compound  symmetry  method  energy above the ground-state hull [meV per atom]  crystal binding energy relative to isolated atoms [eV atom⁻¹]  crystal density [g/cc]
C11H12Cl3N2O2PS  P-1, triclinic  r2SCAN+rVV10  287  4.59  1.67